crystal	space group	case	observed	theory	remark	result
KMgCl3	Pm-3m	-	-	PET-OMAD-S (machine-learned potential)	-	volume 24 Å3/atom
Pd2V3TeS6	P-62m	-	-	PBEsol+DMFT at 600 K with a fixed double counting	-	percentage of magnetic-ion-derived states at the poorer edge of the DMFT gap E$_{g}$, reported as 0 if E$_{g}$ is zero or set by a wide band 0.0 %
PtS$_{2}$Se$_{2}$Sn	C2/m	sheet, 2-layer	-	PBE+D3(BJ)	-	cleavage energy 0.4 J m⁻²
CsFeGeO$_{4}$	Cm	-	-	PBE	-	D$_{calc}$ 3.84 g/cm³; cohesive energy 4.68 eV atom⁻¹
BeCaF$_{6}$K$_{2}$	Fm$\bar{3}$m	-	-	r²SCAN	-	D$_{calc}$ 3.12 g/cm³; ΔE vs. competing phases 153 meV/atom; cohesive energy 4.73 eV atom⁻¹
chalcopyrite MgP$_{2}$Si	I$\bar{4}$2d	+1.6% uniaxial deformation along [001]	-	PBEsol	doubtful	static ε$_{r}$ 11
LaNi$_{2}$Sb$_{2}$	P4/nmm	-	-	r2SCAN+rVV10	-	volume 20 Å3/atom
fcc Cu	-	+3% uniaxial deformation along [111]	unstrained Cu (Fm-3m): band gap 0 eV (a metal, no gap)	PBE+D3	-	calculated band gap E$_{g}$ 0.0 eV